Simulation summary

| crystal | symmetry | theory | remark | result |
|---|---|---|---|---|
| Ag7TaO6 | R3 | DFT-PBEsol | - | volume 15.4 Å³ per atom |
| Ca2LaMn4AmO12 | Pm, no. 6 | r2SCAN+U | - | plasma frequency 2.26 eV; rms Fermi velocity 3.01 ×10⁵ m/s; resistivity times mean free path 35.9 ×10⁻¹⁶ Ω m²; lowest plasma frequency 2.09 eV; highest plasma frequency 2.53 eV; resistivity times mean free path along best axis 31.3 ×10⁻¹⁶ Ω m² |
| CoCu2Al8 | C2/m, no. 12 | DFT (r2SCAN) | - | energy of formation -0.15 eV per atom |
| Li2AgNbS4 | Pmn21, no. 31 | hybrid DFT (HSE06) | - | calculated band gap 2.82 eV |
| V2WMo | F-43m, no. 216 | DFT (r2SCAN) | metallic, and in good metals electrons carry most of the heat | bulk over shear modulus 3.83; longitudinal sound speed 5.49 km/s; transverse sound speed 2.42 km/s; mean sound speed 2.73 km/s; Debye temperature 333 K; minimum lattice thermal conductivity 0.97 W/(m K) |
| Y2FeZnC | P4/mmm, no. 123 | hybrid DFT (HSE06) | - | lowest optical phonon at the zone centre (negative if imaginary) 65.81 cm⁻¹ |
| Ta2VO6 | C2/m | r2SCAN+U | - | sizes of spin moments (with spin-orbit coupling, V) 2.26 μB |
| Cd3(C4O4)2(OH)2 | C2/m, no. 12 | r2SCAN+rVV10 | - | bulk over shear modulus 2.76; longitudinal sound speed 4.63 km/s; transverse sound speed 2.29 km/s; mean sound speed 2.57 km/s; Debye temperature 338 K; minimum lattice thermal conductivity 1.0 W/(m K) |